Simulation summary

crystal, space group, system, theory, result
CaZnF4, #88, -, r²SCAN shifted to the HSE06 gap, "direct absorption onset at α = 1 μm⁻¹ 7.83 eV; computed optical absorption onset relative to E_g 0.07 eV; direct absorption onset at α = 10 μm⁻¹ 8.60 eV; α_direct at λ = 589 nm 0.00 per μm; ideal solar cell efficiency η (thickness L = 0.5 μm, direct absorption) 0.0 %"
Hf3O3N2, #63, S-for-N substitution (S_N), r²SCAN with HSE06 band edges, zero-phonon line energy E_ZPL for capture of a hole by the defect with charge -1 3.20 eV; lattice relaxation energy for hole capture by the -1 charge state 0.84 eV; average phonon energy ⟨ħω⟩ for hole trapping at a defect of charge -1 51 meV; lower bound on the Huang–Rhys factor S for hole capture in charge state -1 16.5; emission peak energy for radiative hole capture in charge state -1 2.36 eV